First-principles data

Q: What does HSE give for PbTe (P63/mmc)?
A: The cell volume is 140.6 Å³, the number of formula units Z is 2 and the volume per atom is 35.15 Å³.

Q: What does PET-OMat-S (machine-learned potential) give for MgCu₂In₂S₅ (magnesium copper indium sulfide) (Cm)?
A: The volume of the conventional unit cell is 443.7 Å³ and the number of formula units Z is 2.

Task: estimate the PET-OMat-S (machine-learned potential) result for Al₂WO₆ (aluminum tungsten oxide) (P-31m).
Answer: cell volume V (Z = 1) 87.00 Å³

Task: estimate the GGA-PBE result for zircon-type yttrium phosphate.
Answer: cell volume (Z = 4) 294.8 Å³ and volume per atom 12.28 Å³

Task: estimate the r²SCAN result for the Hf-Zr-Al compound Hf₃ZrAl₁₂ (Amm2).
Answer: volume of the unit cell (32 atoms) 541.4 Å³

Task: estimate the GGA-PBE result for Li3As (P63/mmc).
Answer: conventional cell volume 128.6 Å³ and number of atoms in the cell 8

Task: estimate the rVV10 result for ZrSnPtS₆ (zirconium tin platinum sulfide) (Cm).
Answer: unit-cell volume 394.4 Å³ and number of atoms in the cell 18

Q: What does rVV10 give for Sb2Te3 (C2/m)?
A: The conventional cell volume (10 atoms) is 341.7 Å³.

Q: What does r²SCAN give for HgZn2O3 (Fdd2)?
A: The unit cell volume (96 atoms) is 1289 Å³ and the volume per atom is 13.43 Å³.

Q: What does r²SCAN give for ZnCu₂SiSe₃S (Cm)?
A: The volume of the conventional unit cell (Z = 2) is 324.2 Å³ and the volume per atom is 20.26 Å³.

Q: What does PET-OMat-S+D3(BJ) (machine-learned potential) give for Al₃In₃P₄As₂ (Cm)?
A: The unit cell volume (24 atoms) is 566.0 Å³.

Q: What does GGA-PBEsol give for CaNi₂Si₂ (calcium nickel silicide) (I4/mmm)?
A: The unit-cell volume is 149.3 Å³ and the number of formula units Z is 2.

Task: estimate the r²SCAN result for Ag₆AuSb (silver gold antimonide) (P-1).
Answer: unit cell volume (8 atoms) 151.1 Å³

Q: What does PET-OMat-S (machine-learned potential) give for the Fe-Co-Ni compound Fe₃CoNi₂ (C2/m)?
A: The cell volume (12 atoms) is 135.0 Å³.

Q: What does SevenNet-0 (machine-learned potential) give for MgZn₂O₃ (magnesium zinc oxide) (P3m1)?
A: The unit cell volume (6 atoms) is 74.23 Å³.

Q: What does GGA-PBE give for Ta3Co3Ge2Si (P21/m)?
A: The volume of the unit cell is 250.2 Å³, the number of atoms in the cell is 18 and the volume per atom is 13.90 Å³.